DFT results

## orthorhombic CoPt in Cmcm, orthorhombic
DFT (r2SCAN) results
absorption cross section per particle volume (C_abs/V) for a small sphere immersed in water, 400 to 700 nm: 11 μm²/μm³
absorption cross section per particle volume (C_abs/V) for a small sphere immersed in water, 700 to 1350 nm: 3.4 μm²/μm³